{"compound": "Mo₂CrSi", "space_group": "#40", "method": "r²SCAN", "unit cell volume [Å³]": 219.0, "number of atoms in the cell": 16}
{"compound": "BaSbAs₂", "space_group": "#12", "method": "r²SCAN+rVV10", "unit cell volume [Å³]": 474.7, "number of formula units Z": 4}
{"compound": "CuCoSnSe₄", "space_group": "#74", "method": "PET-OMAD-S (machine-learned potential)", "unit cell volume [Å³]": 568.9, "number of formula units Z": 4, "volume per atom [Å³]": 20.32}
{"compound": "Hf₃TiN₄", "space_group": "#25", "method": "GGA-PBEsol", "unit cell volume [Å³]": 87.49, "number of formula units Z": 1}
{"compound": "Ca₄IrZn", "space_group": "#15", "method": "GGA-PBEsol", "unit cell volume [Å³]": 671.0, "number of atoms in the cell": 24}
{"compound": "Ga₃AlN₂P₂", "space_group": "#160", "method": "GGA-PBEsol", "unit cell volume (hexagonal axes, 24 atoms) [Å³]": 371.9}
{"compound": "MoVP₂I₂", "space_group": "#187", "method": "rev-vdW-DF2", "unit cell volume (Z = 1) [Å³]": 143.1}
{"compound": "C₈H₂₂N₂O₂₀", "space_group": "#2", "method": "rVV10", "unit cell volume (Z = 1) [Å³]": 455.0}
{"compound": "Sr₇Mn₆O₁₈(O₂)", "space_group": "#38", "method": "r²SCAN", "unit cell volume [Å³]": 836.9, "number of atoms in the cell": 66, "volume per atom [Å³]": 12.68}
{"compound": "SrSbF5", "space_group": "Pbcm", "method": "r²SCAN", "unit cell volume (Z = 4) [Å³]": 433.4, "volume per atom [Å³]": 15.48}
{"compound": "Hg4Zn4Se7S", "space_group": "P1", "method": "Stillinger-Weber (force field)", "unit cell volume [Å³]": 399.1, "number of formula units Z": 1, "volume per atom [Å³]": 24.94}
{"compound": "Li₂BeSiS₄", "space_group": "#31", "method": "r²SCAN", "unit cell volume (Z = 2) [Å³]": 285.3}
{"compound": "Mn₂CuGa", "space_group": "#139", "method": "r²SCAN", "unit cell volume (Z = 2) [Å³]": 109.3, "volume per atom [Å³]": 13.66}
{"compound": "Hf₄Al₂CN", "space_group": "#164", "method": "PET-OMat-S (machine-learned potential)", "unit cell volume [Å³]": 130.2, "number of formula units Z": 1}
{"compound": "LaCuSb", "space_group": "#109", "method": "r²SCAN", "unit cell volume [Å³]": 298.4, "number of atoms in the cell": 12}
{"compound": "Ca₂MgZn₆", "space_group": "#164", "method": "r²SCAN", "unit cell volume (Z = 1) [Å³]": 176.0, "volume per atom [Å³]": 19.56}